Calculated properties

[r2SCAN-L] CrB-type NbB [Cmcm]: unit cell volume = 91.41 Å³, number of formula units Z = 4
[r2SCAN+rVV10] Hf2TiS6 [C2/m, No. 12]: unit cell volume (18 atoms) = 385.2 Å³
[GGA-PBEsol] Sr2AgSbO6 [I4/m, No. 87]: unit cell volume = 266.5 Å³, number of formula units Z = 2
[r2SCANh] PbTa4O11 [R32, No. 155]: unit cell volume (hexagonal axes, 96 atoms) = 1239 Å³
[PET-OMat-S (machine-learned potential)] Ti4Ni3PtSi4 [P-43m]: unit cell volume = 181.6 Å³, number of atoms in the cell = 12, volume per atom = 15.14 Å³
[r²SCAN] ZrSe2S [P21/m]: unit cell volume (8 atoms) = 189.1 Å³
[r²SCAN] BaSr3Zr4O12 [Pm, No. 6]: unit cell volume = 283.0 Å³, number of formula units Z = 1
[LDA] MgAg [P3m1, No. 156]: unit cell volume = 213.4 Å³, number of formula units Z = 6, volume per atom = 17.78 Å³
[r2SCAN+SOC] Ga4Al2PSb5 [P3m1, No. 156]: unit cell volume (Z = 1) = 329.4 Å³, volume per atom = 27.45 Å³
[HSE] Co5PtNi2 [I4/mmm, No. 139] (remark: doubtful: the run may have ended in a false, metastable or unconverged electronic or spin state): unit cell volume (Z = 2) = 196.3 Å³
[GGA-PBEsol] Zn3Pb5O8 [Imm2, No. 44]: unit cell volume (Z = 2) = 604.9 Å³
[r²SCAN] Tb3PSe2 [Immm, No. 71]: unit cell volume = 284.8 Å³, number of atoms in the cell = 12, volume per atom = 23.73 Å³